Calculated properties

Y/Si(110) contact | r2SCAN with HSE06 band edges | n-type SBH 0.289 eV | p-type SBH 0.830 eV; vs experiment: Y on Si: Schottky barrier for electrons 0.38 eV (lightly doped n-type, diode saturation current), Schottky barrier for holes 0.7 eV (p-type)